DFT results

r²SCAN predicts that amorphous In–Sn–Zn–O (16.2 at.% In, 12.7 at.% Sn, 10.7 at.% Zn and 60.4 at.% O) (remark: a learned potential made the glass) has a low-frequency dielectric constant of 15.484.
r2SCAN+rVV10 predicts that monoclinic Tl2TeO2F4 (C2/m, No. 12) has an effective hole mass parallel to b of 0.89 m_e, a hole effective mass at 10° from the normal to the bc plane of 5.7 m_e and a hole effective mass at 10° from the c axis of 8.1 m_e.
r²SCAN gives MnFe3As4 (Pm) a net magnetization of 0.10 T and a spin polarization at the Fermi level of -75 %.
r²SCAN gives orthorhombic TiTa14Ru (Cmmm, No. 65) an E_form of -0.06 eV per atom.
r²SCAN predicts that orthorhombic Mn2Pd8As (Immm, No. 71) has a magnetization M of 0.00 Bohr magnetons per atom.
r²SCAN predicts that tetragonal Mg4InSn4 (I4/m, No. 87) has a ρ × λ (worst axis) of 13.1 ×10⁻¹⁶ Ω m².
r2SCAN + SOC predicts that Al2Te5 (I4/m) (remark: The undoped crystal's own electrons and holes change the coefficient by 10 μV/K or more up to 10¹⁸ per cm³ at 900 K, and the second set's often at heavier doping and lower temperature too. Those values hang on the gap, and on giving electrons and holes the same relaxation time. r2SCAN usually makes a gap too narrow. HSE06 gives these bands a gap of 1.58 eV) has an intrinsic σ/τ along the a axis at 900 K of 0.0058 ×10¹⁸ per Ω m s and a ratio of c-axis electrical conductivity to relaxation time at 900 K without doping of 0.0023 ×10¹⁸ per Ω m s.
r²SCAN predicts that orthorhombic Na2AcTcN4 (Pmn21, No. 31) has a N 2p orbital occupancy per atom of 4.0 and a band center ε_2p − E_VBM of occupied N states of -1.91 eV.